First-principles data

Ni₅Al₂Si [Pbam] by r²SCAN → mean atoms-in-molecules (AIM) basin volume for Ni 13.5 Å3, mean atoms-in-molecules (AIM) basin volume for Al 5.1 Å3, mean atoms-in-molecules (AIM) basin volume for Si 11.2 Å3
Sr₆SnGe₂ [Immm] by r²SCAN → mean atoms-in-molecules (AIM) basin volume for Sr 25.4 Å3, mean atoms-in-molecules (AIM) basin volume for Sn 67.1 Å3, mean atoms-in-molecules (AIM) basin volume for Ge 44.7 Å3
Cs₂CuPdO₄ [Amm2] by r2SCAN+U → mean atoms-in-molecules (AIM) basin volume for Cs 37.0 Å3, mean atoms-in-molecules (AIM) basin volume for Cu 12.6 Å3, mean atoms-in-molecules (AIM) basin volume for Pd 21.0 Å3, mean atoms-in-molecules (AIM) basin volume for O 16.0 Å3
KMo(SO₄)₂ [P-3] by r2SCAN+U → mean atoms-in-molecules (AIM) basin volume for K 20.6 Å3, mean atoms-in-molecules (AIM) basin volume for Mo 12.6 Å3, mean atoms-in-molecules (AIM) basin volume for S 3.5 Å3, mean atoms-in-molecules (AIM) basin volume for O 15.7 Å3
Ta₂V₄Co₃C₃ [C2/c] by r²SCAN → mean atoms-in-molecules (AIM) basin volume for Ta 14.1 Å3, mean atoms-in-molecules (AIM) basin volume for V 8.7 Å3, mean atoms-in-molecules (AIM) basin volume for Co 14.3 Å3, mean atoms-in-molecules (AIM) basin volume for C 10.3 Å3
Sr₄Sb₆O₁₉ [I23] by r²SCAN → mean atoms-in-molecules (AIM) basin volume for Sr 18.2 Å3, mean atoms-in-molecules (AIM) basin volume for Sb 8.8 Å3, mean atoms-in-molecules (AIM) basin volume for O 15.0 Å3
Ba₂ScAlTe₅ [Cmc2₁] by r2SCAN+rVV10 → mean atoms-in-molecules (AIM) basin volume for Ba 28.2 Å3, mean atoms-in-molecules (AIM) basin volume for Sc 12.3 Å3, mean atoms-in-molecules (AIM) basin volume for Al 8.6 Å3, mean atoms-in-molecules (AIM) basin volume for Te 46.3 Å3
LiHgSeI [Pmma] by r2SCAN+rVV10 → mean atoms-in-molecules (AIM) basin volume for Li 4.1 Å3, mean atoms-in-molecules (AIM) basin volume for Hg 26.7 Å3, mean atoms-in-molecules (AIM) basin volume for Se 37.6 Å3, mean atoms-in-molecules (AIM) basin volume for I 51.7 Å3
Ca2Ag2Ge [C2/m] by r²SCAN → mean atoms-in-molecules (AIM) basin volume for Ca 15.4 Å3, mean atoms-in-molecules (AIM) basin volume for Ag 31.0 Å3, mean atoms-in-molecules (AIM) basin volume for Ge 27.6 Å3
Ca₃PtGa₃Ge₂ [P-62m] by r²SCAN → mean atoms-in-molecules (AIM) basin volume for Ca 13.4 Å3, mean atoms-in-molecules (AIM) basin volume for Pt 27.4 Å3, mean atoms-in-molecules (AIM) basin volume for Ga 18.7 Å3, mean atoms-in-molecules (AIM) basin volume for Ge 28.8 Å3
AgVWO6 [P-31c] by r²SCAN → mean atoms-in-molecules (AIM) basin volume for Ag 16.8 Å3, mean atoms-in-molecules (AIM) basin volume for V 6.2 Å3, mean atoms-in-molecules (AIM) basin volume for W 8.7 Å3, mean atoms-in-molecules (AIM) basin volume for O 12.9 Å3
ZnFeTi(PO₄)₃ [R3c] by r2SCAN+U → mean atoms-in-molecules (AIM) basin volume for Zn 10.1 Å3, mean atoms-in-molecules (AIM) basin volume for Fe 7.3 Å3, mean atoms-in-molecules (AIM) basin volume for Ti 6.9 Å3, mean atoms-in-molecules (AIM) basin volume for P 2.8 Å3, mean atoms-in-molecules (AIM) basin volume for O 15.1 Å3